DFT results

Boltzmann equation in PET-MAD (on a structure that the potential relaxed and DFT didn't) gives Ge3Si in I-42d (temperature: 300) a directionally averaged lattice contribution to the thermal conductivity at 300 K (MLFF + BTE) of 43.20 W/(m·K), a highest principal lattice thermal conductivity at 300 K from the Peierls–Boltzmann equation with a machine-learned force field of 44.00 W/(m·K), a lowest directional lattice thermal conductivity at 300 K from the Boltzmann transport equation with a machine-learning interatomic potential of 41.4 W/(m·K), a max-to-min anisotropy ratio of the phonon thermal conductivity at 300 K from BTE calculations with a machine-learned force field of 1.06, a mean lattice contribution to the thermal conductivity at 300 K with all elements monoisotopic (Boltzmann equation, machine-learnt potential) of 48.10 W/(m·K) and a mode-averaged relative phonon linewidth ⟨Γ/ω⟩ (MLFF + BTE, 300 K) of 0.3 %.
Boltzmann equation in PET-MAD, on a structure that the potential relaxed and DFT didn't gives Cs3AgSi4 in Pmmn (temperature: 300) a directionally averaged lattice contribution to the thermal conductivity at 300 K (MLFF + BTE) of 0.34 W/(m·K), a highest principal lattice thermal conductivity at 300 K from the Peierls–Boltzmann equation with a machine-learned force field of 0.46 W/(m·K), a lowest directional lattice thermal conductivity at 300 K from the Boltzmann transport equation with a machine-learning interatomic potential of 0.24 W/(m·K), a max-to-min anisotropy ratio of the phonon thermal conductivity at 300 K from BTE calculations with a machine-learned force field of 1.95, a mean lattice contribution to the thermal conductivity at 300 K with all elements monoisotopic (Boltzmann equation, machine-learnt potential) of 0.34 W/(m·K) and a mode-averaged relative phonon linewidth ⟨Γ/ω⟩ (MLFF + BTE, 300 K) of 6.5 %.